First-principles data

Q: What does r2SCAN give for tetragonal MgTe2Zn (P-4m2)?
A: The cell volume is 124.4 Å³, the number of formula units Z is 1 and the volume per atom is 31.10 Å³.

Q: What does r2SCAN give for tetragonal AuMoV2 (P4/mmm)?
A: The unit-cell volume (Z = 1) is 59.37 Å³.

Task: estimate the PET-OMat-S (machine-learned potential) result for tetragonal AISe.
Answer: conventional cell volume 463.6 Å³, number of atoms in the cell 16 and volume per atom 28.98 Å³

Q: What does PBE+D3(BJ) give for rhombohedral Bi2SSeTe (R3m)?
A: The unit cell volume (hexagonal axes) is 432.0 Å³ and the number of formula units Z is 3.

Q: What does r2SCAN give for monoclinic AgBi2FeS5 (P2/m)?
A: The unit cell volume (18 atoms) is 440.8 Å³.

Task: estimate the MACE-MPA-0 (machine-learned potential) result for monoclinic As2CsIn2ORb (Cm).
Answer: volume of the conventional unit cell (14 atoms) 414.3 Å³ and volume per atom 29.59 Å³

Q: What does HSE03 give for rhombohedral Au4CaIn2Sn (R-3m)?
A: The conventional cell volume (hexagonal axes, Z = 3) is 521.7 Å³.

Q: What does PET-OMAD-S+D3(BJ) (machine-learned potential) give for monoclinic BiSb3Te6 (Cm)?
A: The cell volume is 601.9 Å³ and the number of atoms in the cell is 20.

Q: What does r2SCAN give for tetragonal As2Ru2Sr (I4/mmm)?
A: The unit cell volume (Z = 2) is 198.6 Å³.

Task: estimate the PBE+D3+SOC result for rhombohedral CdHgTe2 (R3m).
Answer: volume of the conventional unit cell (hexagonal axes) 410.1 Å³ and number of formula units Z 3

Q: What does r2SCAN give for tetragonal CdMgS4Zn2 (I-42m)?
A: The unit-cell volume is 346.9 Å³ and the number of atoms in the cell is 16.

Task: estimate the r²SCAN+SOC result for rhombohedral AlGa4N2P3 (R3m).
Answer: unit cell volume (hexagonal axes, Z = 3) 495.9 Å³

Task: estimate the BEEF-vdW result for hexagonal ScZn2 (P6/mmm).
Answer: unit cell volume 53.30 Å³, number of atoms in the cell 3 and volume per atom 17.77 Å³

Task: estimate the HSE06 result for orthorhombic Co3NiSi4Ti2 (C222).
Answer: volume of the conventional unit cell (20 atoms) 248.0 Å³ and volume per atom 12.40 Å³

Task: estimate the r2SCAN result for orthorhombic Al3Co4Ge (Pmmm).
Answer: unit cell volume (8 atoms) 92.00 Å³

Task: estimate the HSE06 result for orthorhombic BaCo2Rh2Sn4Sr (Imma).
Answer: unit cell volume 857.3 Å³ and number of atoms in the cell 40

Q: What does PBEsol give for cubic dipalladium silicide (Pd2Si) (Fm-3m)?
A: The volume of the unit cell (Z = 4) is 181.1 Å³ and the volume per atom is 15.09 Å³.

Task: estimate the PBE result for tetragonal OSiZr (P4/nmm).
Answer: cell volume V (Z = 2) 80.39 Å³

Task: estimate the MS-B86bl result for rhombohedral CPt3 (R-3c).
Answer: conventional cell volume (hexagonal axes, Z = 6) 317.3 Å³

Q: What does MACE-MPA-0 (machine-learned potential) give for monoclinic As3Ge2Mg2P (C2)?
A: The volume of the unit cell (16 atoms) is 395.1 Å³ and the volume per atom is 24.70 Å³.

Task: estimate the r²SCAN+rVV10 result for monoclinic CrMn2NaO6 (C2/m).
Answer: unit cell volume (20 atoms) 228.8 Å³

Task: estimate the EAM (force field) result for orthorhombic Co3NiTa4 (Amm2).
Answer: unit cell volume (16 atoms) 221.0 Å³

Q: What does PBE give for CrN (P63/mmc) (remark: doubtful)?
A: The conventional cell volume is 32.46 Å³ and the number of atoms in the cell is 4.

Q: What does r2SCAN give for tetragonal Ge2MgY2 (P4/mbm)?
A: The unit-cell volume is 223.8 Å³ and the number of atoms in the cell is 10.

Task: estimate the PBE result for rhombohedral O8Si3Zr (R3m).
Answer: unit cell volume (hexagonal axes) 727.7 Å³ and number of atoms in the cell 36

Q: What does r²SCAN+U give for Mo4O11 (Pc)?
A: The cell volume (120 atoms) is 1847 Å³.

Task: estimate the r²SCAN+D3(BJ) result for Hf5Bi4 (I4/m).
Answer: unit cell volume 460.9 Å³ and number of atoms in the cell 18

Q: What does GAM give for tetragonal Al2CSc4SiZr2 (I4/mmm)?
A: The unit-cell volume is 404.1 Å³ and the number of atoms in the cell is 20.

Task: estimate the HSE06 result for Cu2CdHfS2Se2 (Fmm2).
Answer: unit cell volume (Z = 4) 740.0 Å³

Q: What does r²SCAN+D3 give for monoclinic nickel diphosphide (remark: D3 may have made this false)?
A: The cell volume V (12 atoms) is 172.3 Å³.

Task: estimate the r2SCAN result for rhombohedral GeS4Sb2 (R-3m).
Answer: unit cell volume (hexagonal axes, 21 atoms) 492.0 Å³

Q: What does r2SCAN give for hexagonal As2Hf3S3 (P-62m)?
A: The cell volume is 163.7 Å³ and the number of formula units Z is 1.